When conduction-band electrons in Sr<sub>3</sub>CrN<sub>3</sub> (P6<sub>3</sub>/m) is calculated with HSE06 + spin-orbit coupling, the thermoelectric power (TEP) at 600 K with doping of 1e+18 per cubic centimetre is -10 μV K⁻¹, the thermoelectric power (TEP) at 600 K with doping of 1e+19 per cubic centimetre is -11 μV K⁻¹, the thermoelectric power (TEP) at 600 K with doping of 1e+20 per cubic centimetre is -11 μV K⁻¹ and the thermoelectric power (TEP) at 600 K with doping of 1e+21 per cubic centimetre is 6 μV K⁻¹.

When p-type conduction in BaLaAuSeS<sub>2</sub> (Cmcm) is calculated with r2SCAN + spin-orbit coupling, the thermoelectric power (TEP) at 600 K with doping of 1e+18 per cubic centimetre is 660 μV K⁻¹, the thermoelectric power (TEP) at 600 K with doping of 1e+19 per cubic centimetre is 463 μV K⁻¹, the thermoelectric power (TEP) at 600 K with doping of 1e+20 per cubic centimetre is 273 μV K⁻¹ and the thermoelectric power (TEP) at 600 K with doping of 1e+21 per cubic centimetre is 113 μV K⁻¹.

We ran HSE06 + spin-orbit coupling on conduction-band electrons in ordered ZnTe<sub>0.25</sub>Se<sub>0.5</sub>S<sub>0.25</sub> (I-42m) and found that its thermoelectric power (TEP) at 600 K with doping of 1e+18 per cubic centimetre is -340 μV K⁻¹, its thermoelectric power (TEP) at 600 K with doping of 1e+19 per cubic centimetre is -158 μV K⁻¹ and its thermoelectric power (TEP) at 600 K with doping of 1e+20 per cubic centimetre is -47 μV K⁻¹.

When p-type conduction in magnesium orthoborate (Mg<sub>3</sub>(BO<sub>3</sub>)<sub>2</sub>) (Pnnm) is calculated with HSE06 + spin-orbit coupling, the thermoelectric power (TEP) at 600 K with doping of 1e+18 per cubic centimetre is 843 μV K⁻¹, the thermoelectric power (TEP) at 600 K with doping of 1e+19 per cubic centimetre is 644 μV K⁻¹, the thermoelectric power (TEP) at 600 K with doping of 1e+20 per cubic centimetre is 446 μV K⁻¹ and the thermoelectric power (TEP) at 600 K with doping of 1e+21 per cubic centimetre is 252 μV K⁻¹.